First-principles data

Task: estimate the r²SCAN result for Zr<sub>2</sub>CoAu (Amm2).
Answer: bare plasma frequency ω<sub>pl</sub> 2.52 eV, Fermi-surface rms average of v<sub>F</sub> 3.41 ×10⁵ m/s, electrical resistivity times electron MFP 28.1 ×10⁻¹⁶ Ω m², lowest plasma frequency ω<sub>p</sub> 2.11 eV, plasma frequency along the direction where it is highest 2.89 eV and figure of merit ρλ along the optimal transport axis 22.7 ×10⁻¹⁶ Ω m²

Q: What does r²SCAN give for Ni<sub>2</sub>SeS (Cmm2)?
A: The bare plasma frequency ω<sub>pl</sub> is 3.49 eV, the Fermi-surface rms average of v<sub>F</sub> is 2.76 ×10⁵ m/s, the electrical resistivity times electron MFP is 12.1 ×10⁻¹⁶ Ω m², the lowest plasma frequency ω<sub>p</sub> is 3.38 eV, the plasma frequency along the direction where it is highest is 3.69 eV and the figure of merit ρλ along the optimal transport axis is 10.8 ×10⁻¹⁶ Ω m².

Task: estimate the r²SCAN result for MgTi<sub>2</sub>Ir<sub>3</sub> (P4/mmm).
Answer: bare plasma frequency ω<sub>pl</sub> 4.70 eV, Fermi-surface rms average of v<sub>F</sub> 4.85 ×10⁵ m/s, electrical resistivity times electron MFP 12.3 ×10⁻¹⁶ Ω m², lowest plasma frequency ω<sub>p</sub> 3.57 eV, plasma frequency along the direction where it is highest 6.38 eV and figure of merit ρλ along the optimal transport axis 6.45 ×10⁻¹⁶ Ω m²

Q: What does r²SCAN give for SrMg<sub>3</sub>In (P2<sub>1</sub>/m)?
A: The bare plasma frequency ω<sub>pl</sub> is 3.55 eV, the Fermi-surface rms average of v<sub>F</sub> is 5.44 ×10⁵ m/s, the electrical resistivity times electron MFP is 23.1 ×10⁻¹⁶ Ω m², the lowest plasma frequency ω<sub>p</sub> is 2.89 eV, the plasma frequency along the direction where it is highest is 4.39 eV and the figure of merit ρλ along the optimal transport axis is 16.9 ×10⁻¹⁶ Ω m².